Simulation summary

Task: estimate the r²SCAN result for Rb5Rh2O6 (space group C2/c).
Answer: field gradient Vzz (Rh) -8.84 ×10²¹ V/m² and field gradient's asymmetry (Rh) 0.44

Task: estimate the r²SCAN result for Ag2Sc2GeO6 (space group C2/m).
Answer: field gradient Vzz (Ag) -19.1 ×10²¹ V/m², field gradient's asymmetry (Ag) 0.07, field gradient Vzz (Sc) 4.63 ×10²¹ V/m², field gradient's asymmetry (Sc) 0.29, quadrupole coupling size (Sc) 24.6 MHz and highest NQR line (Sc) 5.23 MHz

Task: estimate the r²SCAN result for zirconium cobalt hydride (ZrCoH3) (space group Cmcm).
Answer: field gradient Vzz (Zr) -3.45 ×10²¹ V/m², field gradient's asymmetry (Zr) 0.58, quadrupole coupling size (Zr) 14.7 MHz, highest NQR line (Zr) 4.16 MHz, field gradient Vzz (Co) 6.21 ×10²¹ V/m² and field gradient's asymmetry (Co) 0.40

Task: estimate the r²SCAN result for ZrCoRuSi2 (space group I-4m2).
Answer: field gradient Vzz (Zr) -4.77 ×10²¹ V/m², field gradient's asymmetry (Zr) 0.00, quadrupole coupling size (Zr) 20.3 MHz, highest NQR line (Zr) 6.09 MHz, field gradient Vzz (Co) 1.56 ×10²¹ V/m² and field gradient's asymmetry (Co) 0.00

Task: estimate the r²SCAN result for ScZrAu (space group Pnma).
Answer: field gradient Vzz (Sc) -1.88 ×10²¹ V/m², field gradient's asymmetry (Sc) 0.15, quadrupole coupling size (Sc) 10.0 MHz, highest NQR line (Sc) 2.14 MHz, field gradient Vzz (Zr) 5.28 ×10²¹ V/m² and field gradient's asymmetry (Zr) 0.01

Q: What does r²SCAN+U+rVV10 give for RbSrVBr6 (space group P-31c)?
A: The field gradient Vzz (Rb) is -0.58 ×10²¹ V/m², the field gradient's asymmetry (Rb) is 0.00, the quadrupole coupling size (Rb) is 1.88 MHz, the highest NQR line (Rb) is 0.938 MHz, the field gradient Vzz (Sr) is 3.34 ×10²¹ V/m² and the field gradient's asymmetry (Sr) is 0.00.

Q: What does r²SCAN give for BaSr4InAl5 (space group P-6m2)?
A: The field gradient Vzz (Ba) is -7.11 ×10²¹ V/m², the field gradient's asymmetry (Ba) is 0.00, the quadrupole coupling size (Ba) is 40.5 MHz and the highest NQR line (Ba) is 20.3 MHz.

Q: What does r²SCAN give for HfZr2Ni2Pd2As4 (space group Pm)?
A: The field gradient Vzz (Hf) is -7.73 ×10²¹ V/m², the field gradient's asymmetry (Hf) is 0.51, the quadrupole coupling size (Hf) is 630 MHz and the highest NQR line (Hf) is 131 MHz.

Task: estimate the r²SCAN+rVV10 result for IrSbS4 (space group C2/m).
Answer: field gradient Vzz (Sb) -11.8 ×10²¹ V/m², field gradient's asymmetry (Sb) 0.53, quadrupole coupling size (Sb) 155 MHz and highest NQR line (Sb) 44.2 MHz

Task: estimate the r²SCAN result for La6PtAg (space group I4/mmm).
Answer: field gradient Vzz (Ag) -6.99 ×10²¹ V/m² and field gradient's asymmetry (Ag) 0.00

Task: estimate the r²SCAN result for Ti2Mn2RhIrGe2 (space group P-4m2).
Answer: field gradient Vzz (Ti) 0.92 ×10²¹ V/m², field gradient's asymmetry (Ti) 0.98, quadrupole coupling size (Ti) 5.49 MHz, highest NQR line (Ti) 1.05 MHz, field gradient Vzz (Rh) 0.21 ×10²¹ V/m² and field gradient's asymmetry (Rh) 0.00

Q: What does r²SCAN give for Ca2Pd3O8 (space group R-3m)?
A: The field gradient Vzz (Ca) is -3.70 ×10²¹ V/m², the field gradient's asymmetry (Ca) is 0.00, the quadrupole coupling size (Ca) is 3.65 MHz and the highest NQR line (Ca) is 0.783 MHz.

Task: estimate the r²SCAN result for TaVW (space group Imma).
Answer: field gradient Vzz (Ta) -2.55 ×10²¹ V/m², field gradient's asymmetry (Ta) 0.95, quadrupole coupling size (Ta) 195 MHz, highest NQR line (Ta) 37.7 MHz, field gradient Vzz (V) -2.37 ×10²¹ V/m² and field gradient's asymmetry (V) 0.32

Task: estimate the r²SCAN result for BaRh2SnSb (space group P4/nmm).
Answer: field gradient Vzz (Sb) -2.52 ×10²¹ V/m², field gradient's asymmetry (Sb) 0.00, quadrupole coupling size (Sb) 33.1 MHz and highest NQR line (Sb) 9.92 MHz

Task: estimate the r²SCAN result for Sc5Sn3Se (space group P6_3/mcm).
Answer: field gradient Vzz (Sn) 12.3 ×10²¹ V/m², field gradient's asymmetry (Sn) 0.06, field gradient Vzz (Se) -5.52 ×10²¹ V/m² and field gradient's asymmetry (Se) 0.00

Task: estimate the r²SCAN+rVV10 result for lithium chlorite (LiClO2) (space group P4_2/ncm).
Answer: field gradient Vzz (Li) 0.08 ×10²¹ V/m², field gradient's asymmetry (Li) 0.00, quadrupole coupling size (Li) 0.077 MHz, highest NQR line (Li) 0.038 MHz, field gradient Vzz (Cl) -53.5 ×10²¹ V/m² and field gradient's asymmetry (Cl) 0.49

Task: estimate the r²SCAN result for YbNi2H6 (space group P6/mmm).
Answer: field gradient Vzz (Ni) 8.09 ×10²¹ V/m², field gradient's asymmetry (Ni) 0.02, quadrupole coupling size (Ni) 31.7 MHz, highest NQR line (Ni) 15.8 MHz, field gradient Vzz (H) -0.49 ×10²¹ V/m² and field gradient's asymmetry (H) 0.48

Q: What does r²SCAN give for Zr4In3Al (space group P4/mmm)?
A: The field gradient Vzz (Al) is -2.92 ×10²¹ V/m², the field gradient's asymmetry (Al) is 0.00, the quadrupole coupling size (Al) is 10.3 MHz and the highest NQR line (Al) is 3.10 MHz.

Q: What does r²SCAN+rVV10 give for La2AgSb (space group P4/mmm)?
A: The field gradient Vzz (La) is 3.93 ×10²¹ V/m², the field gradient's asymmetry (La) is 0.10, the quadrupole coupling size (La) is 19.6 MHz, the highest NQR line (La) is 4.19 MHz, the field gradient Vzz (Ag) is -4.91 ×10²¹ V/m² and the field gradient's asymmetry (Ag) is 0.00.

Task: estimate the r²SCAN result for La2ScSi2 (space group P4/mbm).
Answer: field gradient Vzz (La) 9.95 ×10²¹ V/m², field gradient's asymmetry (La) 0.06, quadrupole coupling size (La) 49.6 MHz, highest NQR line (La) 10.6 MHz, field gradient Vzz (Sc) 3.41 ×10²¹ V/m² and field gradient's asymmetry (Sc) 0.00

Q: What does r²SCAN give for Ag5ZnSn (space group P4/mmm)?
A: The field gradient Vzz (Zn) is 0.97 ×10²¹ V/m², the field gradient's asymmetry (Zn) is 0.00, the quadrupole coupling size (Zn) is 2.85 MHz, the highest NQR line (Zn) is 0.854 MHz, the field gradient Vzz (Sn) is -3.71 ×10²¹ V/m² and the field gradient's asymmetry (Sn) is 0.00.

Task: estimate the r²SCAN+rVV10 result for TlBrCl4 (space group C2/c).
Answer: field gradient Vzz (Tl) -5.72 ×10²¹ V/m², field gradient's asymmetry (Tl) 0.18, field gradient Vzz (Br) 129 ×10²¹ V/m², field gradient's asymmetry (Br) 0.01, quadrupole coupling size (Br) 960 MHz and highest NQR line (Br) 480 MHz

Task: estimate the r²SCAN result for KTl3Cr2O8 (space group P-3m1).
Answer: field gradient Vzz (K) -2.98 ×10²¹ V/m², field gradient's asymmetry (K) 0.00, quadrupole coupling size (K) 4.35 MHz, highest NQR line (K) 2.18 MHz, field gradient Vzz (Cr) -0.43 ×10²¹ V/m² and field gradient's asymmetry (Cr) 0.00

Task: estimate the r²SCAN+rVV10 result for GdTeI (space group Pmmn).
Answer: field gradient Vzz (Gd) 3.10 ×10²¹ V/m², field gradient's asymmetry (Gd) 0.12, quadrupole coupling size (Gd) 95.2 MHz, highest NQR line (Gd) 47.7 MHz, field gradient Vzz (Te) 3.49 ×10²¹ V/m² and field gradient's asymmetry (Te) 0.06